compound, symmetry, system, method, remark, result
BaCo2P2, I4/mmm, -, r2SCAN meta-GGA, -, μ_0M_s 0.14 T; degree of spin polarisation at the Fermi energy 41 %
Ba2SnTcO6, P4/mmm, -, HSE06 hybrid DFT, -, highest magnetic moment on any atom 1.63 μB; μ_0M_s 0.00 T; ferromagnetic stabilization energy relative to the lowest competing magnetic order -311 meV per magnetic atom
Au4Hg3Zn, P4/mmm, -, r2SCAN meta-GGA, -, "current spin polarisation (positive for majority spin) 0.00 %; smallest unscreened plasma frequency for any polarisation direction 7.53 eV; maximum directional plasma frequency ωp,max 7.88 eV; ρλ figure of merit 10.9 10⁻¹⁶ Ω m²; product of bulk resistivity and mean free path along the most favourable axis 10.8 10⁻¹⁶ Ω m²; resistivity times electron mean free path along the axis where the product is largest 11.0 10⁻¹⁶ Ω m²"
BaIn2F8, C2/m, holes, r2SCAN+SOC, "The holes are so heavy that they may hop rather than move in bands, which the calculation assumes", thermopower at room temperature for a doping level of 1e+18 cm⁻³ 766 μV K⁻¹; thermopower at room temperature for a doping level of 1e+19 cm⁻³ 568 μV K⁻¹; thermopower at room temperature for a doping level of 1e+20 cm⁻³ 369 μV K⁻¹; thermopower at room temperature for a doping level of 1e+21 cm⁻³ 172 μV K⁻¹
AgMgPt2O6, Cmmm, at 600 kelvin, r2SCAN meta-GGA, -, cubic-to-harmonic force ratio in percent at classical thermal displacements 18; four-phonon share of heat-carrying phonon scattering in per cent 18; 100 × κC/(κP + κC) 5
ordered MgTe0.25Se0.75, R3m, "Tb substitutional on Mg (Tb_Mg), site 3a: 0 0 0.49", r2SCAN+rVV10 with HSE06 band edges, further charges may be stable, zero-phonon line energy E_ZPL for capture of a hole by the defect with charge 0 2.04 eV; relaxation energy for hole capture in charge state 0 0.82 eV; average vibrational quantum for hole capture by a center of charge 0 24 meV; lower bound on the Huang–Rhys factor S for hole capture in charge state 0 34.0; classical barrier ΔEb for non-radiative hole capture in the 0 charge state 0.45 eV; luminescence band maximum for radiative capture of a hole by the defect with charge 0 1.22 eV
BeZn3Se2Te2, Pmm2, -, DFT (PBEsol), -, lowest ω_opt(Γ) (< 0 if imaginary) 48.03 1/cm; average electronic part of the relative permittivity 7.949; directionally averaged long-wavelength refractive index 2.820
Zn3MnO4, I-42m, -, r2SCAN+U, -, modulus of rigidity (G) 35.6 GPa; Young's modulus 98.5 GPa; lateral contraction ratio ν 0.38; theoretical density 5.36 g/cm³; B 142 GPa; universal anisotropy index (5G_V/GR + KV/KR − 6) 1.9
BaSnAs2, I-42d, -, r2SCAN+rVV10, -, main component Vzz of the EFG tensor at Ba 7.20 ×10²¹ V/m²; asymmetry parameter η of the Ba EFG tensor 0.00; absolute value of eQV_zz/h at the barium nucleus 41.1 MHz; highest-frequency Ba NQR line 20.5 MHz; main component Vzz of the EFG tensor at Sn 9.81 ×10²¹ V/m²; asymmetry parameter η of the Sn EFG tensor 0.00
"amorphous iron-nickel-boron (83 at.% Fe, 7 at.% Ni and 10 at.% B)", -, -, r2SCAN meta-GGA, a learned potential made the glass, specific heat capacity in the harmonic approximation at 100 K 0.239 J/(g K); specific heat capacity in the harmonic approximation at 150 K 0.331 J/(g K); specific heat capacity in the harmonic approximation at 200 K 0.383 J/(g K); specific heat capacity in the harmonic approximation at 250 K 0.413 J/(g K); specific heat capacity in the harmonic approximation at room temperature 0.432 J/(g K); specific heat capacity in the harmonic approximation at 400 K 0.453 J/(g K)
CsRbCaMgSb2, Pmm2, "m/n superlattice, m = 1, n = 1", DFT (PBEsol), doubtful, static k value 12.0
Mg3Pd2In4, C2/m, -, r2SCAN meta-GGA, -, 4d orbital population per Pd atom (occupied states) 9.4; band center ε_4d − EF of occupied Pd states -3.42 eV; 5s orbital population per In atom (occupied states) 1.3; band center ε_5s − EF of occupied In states -5.64 eV; 5p orbital population per In atom (occupied states) 2.4; band center ε_5p − EF of occupied In states -2.84 eV
Nb6Ni16Ge3As4 (02-21) surface, R-3m, nonmagnetic calculation, r2SCAN meta-GGA, -, surface formation energy 1.81 J/m^2
Sc5As2S, Pnma, -, r2SCAN meta-GGA, -, stiffness matrix element C11 163 GPa; stiffness matrix element C12 75.2 GPa; stiffness matrix element C13 43.1 GPa; stiffness matrix element C22 170 GPa; stiffness matrix element C23 75.4 GPa; stiffness matrix element C33 148 GPa
Na2Mo2O7, Cmce, -, r2SCAN meta-GGA, -, magnetic moment per atom 0.00 μB per atom
CsNbMoO6, P3, -, r2SCAN meta-GGA, -, "m* of holes parallel to the (001) plane 4.0 m_e; m*h,∥c 4.1 m_e"
RaPd2P4, I4/mmm, -, "PBEsol+DMFT at 600 K with a fixed double counting, paramagnetic", -, "Eg (DMFT, paramagnetic) 0.0 eV; DMFT mass enhancement 1/Z 1.02; γ_DMFT per f.u. 4.6 mJ/(mol K²); DMFT instantaneous local magnetic moment 0.748 μB; DMFT persistent local moment 0.00 μB"
HfAg5, P4/mmm, -, optB88-vdW, without LO-TO splitting, highest-frequency Γ mode without LO–TO splitting 156 1/cm
BeZnSeTe, Pmm2, +1% uniaxial strain along [001], DD-r2SCANH, -, theoretical minimum direct band gap 2.611 eV
LaPtGe, P-6m2, -, r2SCAN meta-GGA, -, lightness (L*) 71; redness (a*) 11; b* (CIELAB color) 8; chroma (C*ab) 14
Ca in contact with InGaP2(001), -, -, r2SCAN with HSE06 band edges, this method failed a lab check: a barrier's change between two contacts on one III–V crystal; this method failed a lab check: a barrier's change between two nitrides or other such compounds on Si or Ge, n-SBH 0.22 eV; p-SBH 1.51 eV
K2C5O9N8, P-1, -, r2SCAN+SOC, -, r2SCAN band gap with spin-orbit coupling 2.72 eV
Sr8Bi5Te, I-4, -, r2SCAN+rVV10, -, Drude plasma energy ħΩ_p 1.43 eV; √⟨v_F²⟩ 2.37 ×10⁵ m/s; electrical resistivity times electron MFP 61.6 ×10⁻¹⁶ Ω m²
MnGe4Se5, I4, -, r2SCAN meta-GGA, -, mean atomic volume 22.5 A^3/atom